Simulation summary

r2SCAN run on NaAcO2 (R-3m) finished: ε_elec from r2SCAN = 3.66
r2SCAN run on scheelite-type YPO4 finished: ε_elec from r2SCAN = 3.40
r2SCAN run on Ba3SiO2 (Pm, monoclinic) finished: ε_elec from r2SCAN = 9.88
r2SCAN run on stibioclaudetite (SbAsO3) (P21/c) finished: ε_elec from r2SCAN = 4.22
r2SCAN run on ThPtSn (F-43m, cubic) finished: ε_elec from r2SCAN = 21.94
r2SCAN run on CaAc2O3Te (C2/m) finished: ε_elec from r2SCAN = 4.98
r2SCAN run on Mg2SiO4 (Fd-3m, cubic) finished: ε_elec from r2SCAN = 2.90
r2SCAN run on BiInO3 (Pnma, orthorhombic) finished: ε_elec from r2SCAN = 5.71
r2SCAN run on PbLuO2Br (Cmcm, orthorhombic) finished: ε_elec from r2SCAN = 4.96
r2SCAN run on Cs2MgH4 (C2/m, monoclinic) finished: ε_elec from r2SCAN = 2.89